MoLi₃O₄ (P1̄) was studied in r²SCAN, harmonic, where its band-edge frequency ratio f_upper/f_lower of the first phononic bandgap calculated with r2SCAN (1 if no gap exists) equals 1, its zero-point vibrational energy (ZPVE) from the r2SCAN meta-GGA equals 72.8 meV per atom and its vibrational entropy S_vib at 298 K (r2SCAN) equals 124.0 J/(mol K).

Al₂Co₂Y (I4/mmm) was studied in r2SCAN, where its energy above the ground-state hull equals 113 meV per atom, its cohesive energy E_c equals 4.48 eV per atom, its DOS(E_F) equals 0.18 per eV per atom, its unrenormalised electronic heat capacity coefficient equals 2.15 mJ/(mol K²) and its theoretical density equals 5.34 g/cm³.

Within r²SCAN+rVV10, NbAgCs₂S₄ (Fddd) is found to have an isochoric heat capacity C_V at T = 50 K of 87.2 J/(mol K), an isochoric heat capacity C_V at T = 100 K of 132.8 J/(mol K), an isochoric heat capacity C_V at T = 200 K of 170.4 J/(mol K), an isochoric heat capacity C_V at T = 298 K of 184.8 J/(mol K), an isochoric heat capacity C_V at T = 600 K of 195.2 J/(mol K) and an isochoric heat capacity C_V at T = 1000 K of 198.4 J/(mol K).

Within PBEsol+DMFT, InPdTi₂ (P4/mmm) is found to have a coefficient of the T-linear term in the electronic heat capacity of 13.492 mJ/(mol K²).

Within r2SCAN, TlMo6Se8 (R-3) is found to have an energy above the ground-state hull of 44 meV per atom, a cohesive energy E_c of 4.34 eV per atom, a DOS(E_F) of 0.59 per eV per atom, an unrenormalised electronic heat capacity coefficient of 20.8 mJ/(mol K²), a theoretical density of 7.02 g/cm³ and a SOC-corrected formation energy of -0.593 eV per atom.

Within harmonic phonons in HSE06 (as a correction to r²SCAN's), ZnCu₂SiSe₂S₂ (C2) is found to have a HSE06 vibrational entropy S_vib at 298 K of 252.8 J/(mol K), a harmonic vibrational specific heat C_v at T = 298 K calculated with HSE06 of 180.0 J/(mol K), a high-to-low edge ratio of the lowest-lying vibrational band gap with the HSE06 hybrid functional (1 for a gapless spectrum) of 1.03, a highest zone-centre mode wavenumber from HSE06 neglecting LO/TO splitting of 497 cm⁻¹, a HSE06 most negative phonon frequency (0 if no imaginary modes) of 0 cm⁻¹ and a lowest HSE06 optical phonon frequency at Γ (negative if imaginary) of 72 cm⁻¹.

RuSc₄Te (P2₁/m) was studied in r2SCAN, where its energy above the ground-state hull equals 100 meV per atom, its cohesive energy E_c equals 4.73 eV per atom, its DOS(E_F) equals 0.75 per eV per atom, its unrenormalised electronic heat capacity coefficient equals 10.56 mJ/(mol K²), its theoretical density equals 5.12 g/cm³ and its SOC-corrected formation energy equals -0.617 eV per atom.

Within r²SCAN+rVV10, amorphous Sb13Te37S27Se23 (remark: a learned potential made the glass) is found to have a phonon entropy at 300 K of 5.32 k_B per atom and a zero-point vibrational energy of 24.5 meV per atom.

Within PBEsol+DMFT, GaAlCo₃Sr (P6₃/mmc) is found to have a coefficient of the T-linear term in the electronic heat capacity of 73.08 mJ/(mol K²).

RbTaTeO6 (Imma) was studied in r²SCAN, harmonic, at constant volume, where its isochoric heat capacity at 298 K from r2SCAN harmonic lattice dynamics equals 170.1 J/(mol K).

The (101) face of InFe₂Hf₃ (P4/mmm) (11.7 Å thick layer) was studied in PBEsol+DMFT, where its coefficient of the T-linear term in the electronic heat capacity equals 18.918 mJ/(mol K²).

Within PBEsol+DMFT, SnRu₃Sc₂ (Cmmm) is found to have a coefficient of the T-linear term in the electronic heat capacity of 10.062 mJ/(mol K²).

Within r2SCAN, Al₂GaIn₂P₅ (I4̄m2) is found to have a lowest zone-center optical phonon frequency (negative if imaginary) of 60.61 cm⁻¹, an orientation-averaged linear thermal expansion coefficient α_L(300 K) of 3.795 ppm/K, a Grüneisen constant γ at 300 K of 0.573, a molar heat capacity at constant pressure and 300 K of 216.4 J/(mol K) and a S(298.15 K) of 265.3 J/(mol K).

Within PBEsol+DMFT, PdCoIr₂Si₂ (P3m1) (biaxial ε_∥ = -1%, (0001) plane) is found to have a coefficient of the T-linear term in the electronic heat capacity of 28.866 mJ/(mol K²).

NiMn₄Zr₅ (P4/mmm) was studied in r2SCAN, where its energy above the ground-state hull equals 115 meV per atom, its cohesive energy E_c equals 4.68 eV per atom, its DOS(E_F) equals 0.70 per eV per atom, its unrenormalised electronic heat capacity coefficient equals 16.4 mJ/(mol K²) and its theoretical density equals 6.65 g/cm³.

Within PBEsol+DMFT, β-MoGe₂ (I4/mmm) is found to have a coefficient of the T-linear term in the electronic heat capacity of 1.314 mJ/(mol K²).